Crystal  Symmetry  Theory  Result
monoclinic SrLaPd2As2  C2/m  r2SCAN meta-GGA  volume of the conventional unit cell 276.9 Å³; number of atoms in the cell 12
CrCo2Ni6  Fmmm  r2SCAN meta-GGA  unit cell volume 388.1 Å³; number of atoms in the cell 36
tetragonal KNa2CuO2  I4mm  PET-MAD-S 1.6+D3(BJ) (machine-learned potential)  volume of the unit cell 196.2 Å³; number of formula units Z 2
monoclinic ZnMnF4  Cc  r²SCAN+U  cell volume V (Z = 4) 278.4 Å³; volume per atom 11.60 Å³
rhombohedral BiZnO3  R3  r²SCAN+rVV10  volume of the conventional unit cell (hexagonal axes) 375.6 Å³; number of atoms in the cell 30
Si3C  Imm2  Tersoff (force field)  unit cell volume (16 atoms) 232.2 Å³; volume per atom 14.51 Å³
hexagonal Fe6Sn2Si  P-62m  r2SCAN meta-GGA  cell volume V (Z = 1) 126.1 Å³
Ca4SbNbS8  C2/m  PET-OMat-S (machine-learned potential)  cell volume 693.3 Å³; number of formula units Z 2; volume per atom 24.76 Å³
RbV2HSe2  P4/mmm  HSE06 hybrid DFT  unit cell volume (6 atoms) 123.4 Å³; volume per atom 20.56 Å³
rhombohedral WPd2Au  R-3m  r2SCAN meta-GGA  cell volume V (hexagonal axes) 188.7 Å³; number of formula units Z 3
monoclinic Np2O2Br5  C2/m  r²SCAN+U  unit cell volume 537.5 Å³; number of formula units Z 2
NaMgBO3  C2/c  HSE06 hybrid DFT  unit cell volume (Z = 4) 239.5 Å³
PrNiHgH2  P63/mmc  r2SCAN meta-GGA  unit cell volume 143.5 Å³; number of formula units Z 2; volume per atom 14.35 Å³
orthorhombic Co6Mg3AlSi2  Immm  DFT-LDA  unit cell volume (24 atoms) 267.7 Å³
Mg4NbO5  I4/m  DFT (PBEsol)  unit-cell volume (20 atoms) 196.6 Å³
rhombohedral Cd4ZnS4Se  R3m  Stillinger-Weber (force field)  conventional cell volume (hexagonal axes) 732.6 Å³; number of formula units Z 3; volume per atom 24.42 Å³
rhombohedral SrSnAs2O6  R-3  r2SCAN meta-GGA  unit cell volume (hexagonal axes, 30 atoms) 433.2 Å³; volume per atom 14.44 Å³
cubic Zr3Cu3O  Fd-3m  r2SCAN meta-GGA  unit cell volume 1654 Å³; number of formula units Z 16; volume per atom 14.77 Å³
tetragonal ZnTiN2  I-42d  PET-OMat-S (machine-learned potential)  volume of the conventional unit cell (Z = 4) 196.7 Å³
tetragonal BaIn2O4  I41/amd  HISS+SOC  unit cell volume (Z = 4) 439.5 Å³
rhombohedral COSe  R3m  r²SCAN+D3(BJ)  cell volume V (hexagonal axes) 207.4 Å³; number of formula units Z 3
monoclinic ScBiSe3  P21/m  PET-OMAD-S+D3(BJ) (machine-learned potential)  volume of the conventional unit cell (10 atoms) 251.2 Å³; volume per atom 25.12 Å³
orthorhombic TiTaW6  Amm2  r2SCAN meta-GGA  unit-cell volume (Z = 2) 256.8 Å³; volume per atom 16.05 Å³
Cs2NaAlBr6  P-3m1  r²SCAN+rVV10  volume of the conventional unit cell 325.6 Å³; number of formula units Z 1